compound, space group, theory, result, experiment
tetragonal PbBa4O5, "I4, no. 79", r2SCAN shifted to the HSE06 gap, long-wavelength limit of the optical refractive index n∞ 2.09; clamped-ion dielectric permittivity ε(∞) 4.36; refractive index at 589 nm 2.17; Δn(λ → ∞) 0.045; birefringence at 589 nm 0.055; Abbe number (νd) 19, -
tetragonal Sr3AsBrCl2, "P4/mmm, no. 123", r2SCAN+rVV10 shifted to the HSE06 gap, long-wavelength limit of the optical refractive index n∞ 2.03; clamped-ion dielectric permittivity ε(∞) 4.12; refractive index at 589 nm 2.23; Δn(λ → ∞) 0.029; birefringence at 589 nm 0.063; absorption threshold for vertical transitions at α = 1 μm⁻¹ 2.34 eV, -
monoclinic MoP5O15, "P21/m, no. 11", r2SCAN+U+rVV10 shifted to the HSE06 gap, long-wavelength limit of the optical refractive index n∞ 1.70; clamped-ion dielectric permittivity ε(∞) 2.88; refractive index at 589 nm 1.77; Δn(λ → ∞) 0.111; birefringence at 589 nm 0.200; absorption threshold for vertical transitions at α = 1 μm⁻¹ 1.42 eV, -
rhombohedral MgLa2SiO6, "R-3, no. 148", r2SCAN shifted to the HSE06 gap, long-wavelength limit of the optical refractive index n∞ 2.01; clamped-ion dielectric permittivity ε(∞) 4.06; refractive index at 589 nm 2.05; Δn(λ → ∞) 0.016; birefringence at 589 nm 0.017; Abbe number (νd) 45, -
CsPb2MoF8, P-1, r2SCAN+U shifted to the HSE06 gap, long-wavelength limit of the optical refractive index n∞ 1.71; clamped-ion dielectric permittivity ε(∞) 2.94; refractive index at 589 nm 1.75; Δn(λ → ∞) 0.060; birefringence at 589 nm 0.068; Abbe number (νd) 29, -
rhombohedral BiGdO3, "R-3, no. 148", r2SCAN shifted to the HSE06 gap, long-wavelength limit of the optical refractive index n∞ 2.21; clamped-ion dielectric permittivity ε(∞) 4.88; refractive index at 589 nm 2.28; Δn(λ → ∞) 0.036; birefringence at 589 nm 0.040; Abbe number (νd) 24, -
monoclinic Ta2SnMg2O8, "C2/c, no. 15", r2SCAN shifted to the HSE06 gap, long-wavelength limit of the optical refractive index n∞ 2.10; clamped-ion dielectric permittivity ε(∞) 4.43; refractive index at 589 nm 2.17; Δn(λ → ∞) 0.090; birefringence at 589 nm 0.101; Abbe number (νd) 22, -
orthorhombic BaSiO3, -, r2SCAN shifted to the HSE06 gap, long-wavelength limit of the optical refractive index n∞ 1.67; clamped-ion dielectric permittivity ε(∞) 2.79; refractive index at 589 nm 1.69; Δn(λ → ∞) 0.013; birefringence at 589 nm 0.013; Abbe number (νd) 62, refractive index 1.67
Na5P3O10, C2/c, r2SCAN shifted to the HSE06 gap, long-wavelength limit of the optical refractive index n∞ 1.50; clamped-ion dielectric permittivity ε(∞) 2.25; refractive index at 589 nm 1.51; Δn(λ → ∞) 0.014; birefringence at 589 nm 0.015; Abbe number (νd) 77, "Na5P3O10 (α): refractive index 1.504 (at 589 nm, greatest principal value)"
rhombohedral MoNa2Cl6, "R-3, no. 148", r2SCAN+U+rVV10 shifted to the HSE06 gap, long-wavelength limit of the optical refractive index n∞ 1.95; clamped-ion dielectric permittivity ε(∞) 3.78; refractive index at 589 nm 2.00; Δn(λ → ∞) 0.004; birefringence at 589 nm 0.076; absorption threshold for vertical transitions at α = 1 μm⁻¹ 1.64 eV, -
monoclinic WNaCl6, "C2/c, no. 15", r2SCAN+U+rVV10 shifted to the HSE06 gap, long-wavelength limit of the optical refractive index n∞ 2.12; clamped-ion dielectric permittivity ε(∞) 4.48; refractive index at 589 nm 2.45; Δn(λ → ∞) 0.158; birefringence at 589 nm 0.263; absorption threshold for vertical transitions at α = 1 μm⁻¹ 2.25 eV, -
rhombohedral Sb2Te2Se, "R3m, no. 160", r2SCAN+rVV10 shifted to the HSE06 gap, long-wavelength limit of the optical refractive index n∞ 5.80; clamped-ion dielectric permittivity ε(∞) 33.6; refractive index at 589 nm 5.91; Δn(λ → ∞) 0.501; birefringence at 589 nm 1.791; absorption threshold for vertical transitions at α = 1 μm⁻¹ 0.71 eV, -
MnCrNbO6, P42nm, r2SCAN+U shifted to the HSE06 gap, long-wavelength limit of the optical refractive index n∞ 2.51; clamped-ion dielectric permittivity ε(∞) 6.28; refractive index at 589 nm 2.68; Δn(λ → ∞) 0.151; birefringence at 589 nm 0.156; absorption threshold for vertical transitions at α = 1 μm⁻¹ 2.62 eV, -
KYbSiS4, P21, r2SCAN shifted to the HSE06 gap, long-wavelength limit of the optical refractive index n∞ 2.20; clamped-ion dielectric permittivity ε(∞) 4.85; refractive index at 589 nm 2.77; Δn(λ → ∞) 0.204; birefringence at 589 nm 0.554; absorption threshold for vertical transitions at α = 1 μm⁻¹ 2.05 eV, -
orthorhombic AmRb5O4, "Pmmn, no. 59", r2SCAN+rVV10 shifted to the HSE06 gap, long-wavelength limit of the optical refractive index n∞ 1.79; clamped-ion dielectric permittivity ε(∞) 3.19; refractive index at 589 nm 1.95; Δn(λ → ∞) 0.021; birefringence at 589 nm 0.054; absorption threshold for vertical transitions at α = 1 μm⁻¹ 2.10 eV, -
In2SiClF5, I4mm, r2SCAN shifted to the HSE06 gap, long-wavelength limit of the optical refractive index n∞ 1.80; clamped-ion dielectric permittivity ε(∞) 3.24; refractive index at 589 nm 1.86; Δn(λ → ∞) 0.027; birefringence at 589 nm 0.026; Abbe number (νd) 19, -
C13H20O5, P21, r2SCAN+rVV10 shifted to the HSE06 gap, long-wavelength limit of the optical refractive index n∞ 1.59; clamped-ion dielectric permittivity ε(∞) 2.53; refractive index at 589 nm 1.60; Δn(λ → ∞) 0.051; birefringence at 589 nm 0.054; Abbe number (νd) 71, -
hexagonal FeYO3, "P63/mmc, no. 194", r2SCAN+U shifted to the HSE06 gap, long-wavelength limit of the optical refractive index n∞ 2.06; clamped-ion dielectric permittivity ε(∞) 4.24; refractive index at 589 nm 2.14; Δn(λ → ∞) 0.065; birefringence at 589 nm 0.089; Abbe number (νd) 16, "FeYO3 (Pnma): size of the birefringence 0.034 (single crystal, n_a - n_b, light along c, wavelengths 1100-1800 nm; later compensator data somewhat smaller, polarization rotation spectrum)"
RbYCl4, C2/c, r2SCAN+rVV10 shifted to the HSE06 gap, long-wavelength limit of the optical refractive index n∞ 1.66; clamped-ion dielectric permittivity ε(∞) 2.76; refractive index at 589 nm 1.69; Δn(λ → ∞) 0.038; birefringence at 589 nm 0.042; Abbe number (νd) 42, -
monoclinic BiPb2RbCl8, "P2/m, no. 10", r2SCAN+rVV10 shifted to the HSE06 gap, long-wavelength limit of the optical refractive index n∞ 1.96; clamped-ion dielectric permittivity ε(∞) 3.83; refractive index at 589 nm 2.03; Δn(λ → ∞) 0.070; birefringence at 589 nm 0.082; Abbe number (νd) 17, -
rhombohedral PbBaNa2Br6, "R3, no. 146", r2SCAN shifted to the HSE06 gap + spin-orbit coupling, long-wavelength limit of the optical refractive index n∞ 1.88; clamped-ion dielectric permittivity ε(∞) 3.53; refractive index at 589 nm 1.95; Δn(λ → ∞) 0.029; birefringence at 589 nm 0.034; Abbe number (νd) 17, -
cubic K2SrNiN6O12, "Fm-3, no. 202", r2SCAN+U shifted to the HSE06 gap, long-wavelength limit of the optical refractive index n∞ 1.67; clamped-ion dielectric permittivity ε(∞) 2.80; refractive index at 589 nm 1.70; Abbe number (νd) 32; absorption threshold for vertical transitions at α = 1 μm⁻¹ 3.90 eV; calculated absorption onset relative to the band gap 0.11 eV, -
SrHg2CdF8, I-4m2, r2SCAN shifted to the HSE06 gap, long-wavelength limit of the optical refractive index n∞ 1.64; clamped-ion dielectric permittivity ε(∞) 2.70; refractive index at 589 nm 1.67; Δn(λ → ∞) 0.001; birefringence at 589 nm 0.001; Abbe number (νd) 44, -
triclinic NbMnZn2O6, "P1, no. 1", r2SCAN+U shifted to the HSE06 gap, long-wavelength limit of the optical refractive index n∞ 2.22; clamped-ion dielectric permittivity ε(∞) 4.95; refractive index at 589 nm 2.31; Δn(λ → ∞) 0.159; birefringence at 589 nm 0.188; Abbe number (νd) 17, -